Computed values

La2ReO5 (space group I4/m) / DFT-HSE06 / total spin moment: 0.00 μB per formula unit
orthorhombic F4 Mg1 Na2 (space group Pbam) / DFT-r2SCAN / magnetic moment per formula unit: 0.00 μB
orthorhombic Cl1 Dy1 S1 (space group Pmmn) / r²SCAN+rVV10 (remark: 4f moments left out) / total spin moment per formula unit: 0.00 μB
monoclinic Ba2 O6 Re1 Ti1 (space group P21/m) / r²SCAN+U / net magnetisation per formula unit: 0.98 μ_B
orthorhombic Ba1 S4 Y2 (space group Pnma) / DFT-HSE06 / net magnetisation per formula unit: 0.00 μ_B
rhombohedral P2 Se6 Ti1 (space group R3) / r²SCANh / net magnetic moment: 0.00 μB per formula unit
Hf2TiO5 (space group Pbca) / r²SCAN+U / magnetic moment: 0.00 μB/formula unit
monoclinic Ga2 Se2 Te1 (space group Cc) / r²SCAN+rVV10 / magnetic moment: 0.00 μB/formula unit
TiO (space group I4/mmm) / r²SCAN+U (remark: the magnetic order is undecided) / total magnetic moment per formula unit: 0.00 μB
monoclinic Ba2 Si1 Te4 (space group P21/m) / r²SCAN+rVV10 / magnetic moment: 0.00 μB/formula unit
monoclinic Ir1 Ni2 Pt2 Rh2 (space group C2/m) / DFT-r2SCAN / net moment per formula unit: 4.14 μB
hexagonal Ni3 Pd5 Tc6 (space group P-6) / DFT-r2SCAN / magnetic moment: 0.00 μB per formula unit